Calculated properties

According to r²SCAN, pyrite-type ruthenium disulfide has an E above hull of 0.0 meV atom⁻¹, an energy of cohesion of 4.77 eV atom⁻¹ and a volumetric mass density of 6.14 g/cm³. Experimentally, RuS2 (Pa-3) has a cohesive energy of 4.88 eV per atom and a density of 6.23 g/cm³ (laurite, calculated from X-ray cell).

At the r²SCAN level, rhombohedral Be₂CsCuF₈ in R3̄ shows an E above hull of 17 meV atom⁻¹, an energy of cohesion of 4.44 eV atom⁻¹ and a volumetric mass density of 3.55 g/cm³.

According to r2SCAN+rVV10, orthorhombic AgCeKS₃ in Cmcm has an E above hull of 0.0 meV atom⁻¹, an energy of cohesion of 4.45 eV atom⁻¹ and a volumetric mass density of 4.29 g/cm³.

According to r2SCAN+rVV10, K2BaCeSe4 in P2/m has an E above hull of 32 meV atom⁻¹, an energy of cohesion of 4.28 eV atom⁻¹ and a volumetric mass density of 4.26 g/cm³.

At the r²SCAN level, rhombohedral CuIO₂Sr₂ in R3̄m shows an E above hull of 14 meV atom⁻¹, an energy of cohesion of 4.55 eV atom⁻¹, a volumetric mass density of 4.60 g/cm³ and an energy of formation including the spin-orbit interaction of -2.142 eV atom⁻¹.

According to r2SCAN+rVV10, rhombohedral Ba₄CaPo₅ in R3̄m has an E above hull of 15 meV atom⁻¹, an energy of cohesion of 4.14 eV atom⁻¹, a volumetric mass density of 6.27 g/cm³ and an energy of formation including the spin-orbit interaction of -1.702 eV atom⁻¹.

At the r²SCAN level, orthorhombic CsMgP₃Zn₃ in Pmm2 shows an E above hull of 6 meV atom⁻¹, an energy of cohesion of 2.64 eV atom⁻¹ and a volumetric mass density of 4.16 g/cm³.

At the r²SCAN level, ZnSnF6 in P-31c shows an E above hull of 7 meV atom⁻¹, an energy of cohesion of 3.93 eV atom⁻¹, a volumetric mass density of 4.79 g/cm³ and an energy of formation including the spin-orbit interaction of -2.678 eV atom⁻¹.